DFT results

At the r2SCAN level, trigonal ZrTiInN (No. 164) shows an average interband dielectric loss factor ε″ over the 800–2500 nm band of 32.
According to derived from r2SCAN and from the RPA on the volume (on r2SCAN's orbitals), Li2SiO3 (Cmc21) has a RPA-induced shrinkage of -0.3 %.
According to PET-OMAD-S (machine-learned potential), orthorhombic Mg6InAl (No. 38) (remark: without LO-TO splitting) has a highest-frequency Γ mode without LO–TO splitting of 258 cm⁻¹.
At the r2SCAN level, tetragonal Ti2FePdCu2Al2 (No. 115) shows a bare plasma frequency ω_pl of 3.56 eV, a Fermi-surface rms average of v_F of 3.32 ×10⁵ m/s, a resistivity–mean free path product (ρλ) of 14.0 ×10⁻¹⁶ Ω m², a minimum plasma frequency of 3.51 eV, a highest plasma frequency ω_p in any direction of 3.58 eV and a figure of merit ρλ along the optimal transport axis of 13.8 ×10⁻¹⁶ Ω m².
At the r2SCAN+rVV10 with HSE06 band edges level, a Li3N(10-10)/AlSb(110) heterostructure shows a valence band offset E_v(Li3N) − E_v(AlSb) of 0.464 eV and a conduction band offset E_c(Li3N) − E_c(AlSb) of 0.916 eV.
At the HSE06 level, orthorhombic RbVF4 (No. 65) shows a calculated min. direct gap of 3.59 eV.
According to MACE-MPA-0 (machine-learned potential), La6Al2O (Fm-3m) has a lowest zone-centre optic mode frequency (negative when imaginary) of 19.96 cm⁻¹.
According to r2SCAN, La2VPt3Ge4 (P-4m2) has a shortest Pt–Ge distance of 2.51 Å, a shortest V–Ge distance of 2.58 Å and a shortest La–Ge distance of 3.32 Å.
According to HSE06 + spin-orbit coupling, holes in Zn2InSbO6 (R3) has a S at carrier concentration 1e+18 cm⁻³ and T = 900 K of 884 μV K⁻¹, a S at carrier concentration 1e+19 cm⁻³ and T = 900 K of 686 μV K⁻¹, a S at carrier concentration 1e+20 cm⁻³ and T = 900 K of 487 μV K⁻¹ and a S at carrier concentration 1e+21 cm⁻³ and T = 900 K of 288 μV K⁻¹.
According to r2SCAN, the 99Ru Mössbauer spectrum of orthorhombic CrNi2Ru (No. 59) has a Ru isomer shift relative to Ru metal of 0.04 mm/s, a quadrupole coupling eQV_zz at the Ru site of -0.23 mm/s, a Ru-site V_zz of -2.93 ×10²¹ V/m² and an EFG asymmetry (Ru) of 0.78.
According to r2SCAN, hexagonal CaCo3Ge2 (No. 191) has an imaginary dielectric function ε_2 (interband only) at 3 eV of 11 and an imaginary dielectric function ε_2 (interband only) at 5 eV of 7.8.
According to r2SCAN, LaScSi (I4/mmm) has an average La Bader charge of 1.21 e, an average Sc Bader charge of 1.01 e and an average Si Bader charge of -2.22 e.
According to r2SCAN, monoclinic Sr8Sn2Si (No. 12) has a magnetization M of 0.4 Bohr magnetons per atom.
According to PBEsol+DMFT, monoclinic LiAg3Ru2O6(010) surface (No. 12) (slab thickness = 4.4 Å) has a long-time d-shell moment in the paramagnet (maximum over sites) of 0.497 μB and a maximum short-time (τ = 0) d-shell moment of 1.536 μB.
According to r2SCAN, tetragonal LaPd4Cu2 (No. 139) has a ρλ product along the least favorable axis of 19.2 ×10⁻¹⁶ Ω m².
At the r2SCAN+rVV10 level, rhombohedral Ga2ZrI6 (No. 148) (absolute temperature 300 K) shows a κ_L along a in a single 100 nm grain of 0.56 W m-1 K-1, a b-axis lattice thermal conductivity of a single 100 nm grain of 0.56 W m-1 K-1 and an intragranular κ_lat along the c axis (grain size 100 nm) of 0.23 W m-1 K-1.
At the r2SCAN+rVV10 level, monoclinic CuAuIn2Te2Se2 (No. 5) shows a mean atomic volume of 28 Å³ per atom.
At the AM05 level, PtPdSi2 (Fm-3m) shows a calculated band-gap energy of 0.0 eV.
According to r2SCAN+U, orthorhombic Mg2CrO2(BO3) (No. 55) has an energy above the hull (EAH) of 0.0 meV atom⁻¹ and a crystallographic density D_x of 3.78 g/cm³.
According to r2SCAN, MgHg2Cd2Te5 (I-4m2) has a highest zone-centre vibrational wavenumber excluding the longitudinal-optical (LO) shift of 264 cm⁻¹.
At the r2SCAN level, tetragonal Al2SiSe (No. 122) (absolute temperature 600 K) shows a 50% thermal conductivity accumulation frequency at 100 nm grain size of 81 cm⁻¹ and a 90% thermal conductivity accumulation frequency at 100 nm grain size of 147 cm⁻¹.
According to r2SCAN+U+rVV10, monoclinic Ag3MnBr8 (No. 12) has a magnetization M of 0.0 Bohr magnetons per atom.
At the r2SCAN level, calcite-type CdCO3 shows a mean on-site interatomic force constant (IFC) for Cd of 136 N/m, a mean on-site interatomic force constant (IFC) for C of 875 N/m and a mean on-site interatomic force constant (IFC) for O of 389 N/m.
According to r2SCAN+rVV10, orthorhombic La6ZnSb15 (No. 44) has a shortest Zn–Sb distance of 2.65 Å, a shortest Sb–Sb bond length of 2.86 Å, a shortest La–Zn distance of 3.21 Å and a shortest La–Sb distance of 3.27 Å.
According to r2SCAN+rVV10, orthorhombic LaYbSe3(011) surface (No. 63) (terminated by Se over Se, Se and La2Yb2) has a specific surface energy of 0.7 J/m².
At the isotropic Eliashberg theory in r2SCAN level, monoclinic Dy2RhGa3 (No. 8) shows an isotropic Eliashberg T_c (r2SCAN, SOC-corrected where applicable) of 2.1 K.
At the r2SCAN+rVV10 with HSE06 band edges level, a Ge2ON2(110)/MoSe2(0001) heterostructure, coincidence cell 2 shows a valence band offset E_v(Ge2ON2) − E_v(MoSe2) of -1.78 eV and a conduction band offset E_c(Ge2ON2) − E_c(MoSe2) of 1.28 eV.
According to HSE06, a Ti–Se defect pair (Ti_Mo–Se_S) in 2H-MoS2 has a charge-state transition level (0/−1) referenced to the VBM of 0.16 eV, a charge-state transition level (0/−1) under the CBM of 1.27 eV, a charge-state transition level (−1/−2) referenced to the VBM of 0.59 eV and a charge-state transition level (−1/−2) under the CBM of 0.85 eV.
At the r2SCAN shifted to the HSE06 gap level, orthorhombic KAgNpS3 (No. 63) shows a n_a(589 nm) of 3.07, a b-axis refractive index at 589 nm of 2.33 and an index of refraction for c-polarized light (589 nm) of 3.01.
According to LDA, tetragonal FePd6Pt (No. 123) has a magnetization M of 0.6 Bohr magnetons per atom.
According to r2SCAN+D4, triclinic C6H5FN2 (No. 2) (at 3 GPa) has a mean atomic volume of 9 Å³ per atom.
According to r2SCAN+U, triclinic Li2Cr5(PO4)4 (No. 2) has a calculated band-gap energy of 2.2 eV.